{"compound": "LiBi2NbO6", "space_group": "No. 146", "method": "DFT (r2SCAN)", "total magnetic moment [μB per formula unit]": 0.00}
{"compound": "layered LiCoO2", "space_group": "No. 166", "method": "r2SCAN+rVV10", "total magnetic moment [μB per formula unit]": 0.00}
{"compound": "Fe3Ir", "space_group": "No. 71", "method": "DFT-PBEsol", "total magnetic moment [μB per formula unit]": 8.29}
{"compound": "Cs2SrH2F2", "space_group": "No. 55", "method": "r2SCAN+rVV10", "total magnetic moment [μB per formula unit]": 0.00}
{"compound": "CLYC (Cs2LiYCl6)", "method": "PBE0", "total magnetic moment [μB per formula unit]": 0.00}
{"compound": "MgCd2O3", "space_group": "Cmc21", "method": "HSEsol", "total magnetic moment [μB per formula unit]": 0.00}
{"compound": "Ca2MgNi7B2", "space_group": "No. 160", "method": "DFT (r2SCAN)", "total magnetic moment [μB per formula unit]": 0.00}
{"compound": "Be8Cd8Ge16SbP31", "space_group": "No. 1", "method": "r2SCANh", "total magnetic moment [μB per formula unit]": 0.00}
{"compound": "löllingite (FeAs2)", "method": "r2SCAN+rVV10", "total magnetic moment [μB per formula unit]": 0.00}
{"compound": "FeIr4Cd3", "space_group": "No. 123", "method": "WC", "remark": "another spin order may be lower", "total magnetic moment [μB per formula unit]": 3.98}
{"compound": "Ag3Te2", "space_group": "No. 113", "method": "DFT (r2SCAN)", "total magnetic moment [μB per formula unit]": 0.00}
{"compound": "TlBe2(BO3)F2", "space_group": "R32", "method": "DFT (r2SCAN)", "total magnetic moment [μB per formula unit]": 0.00}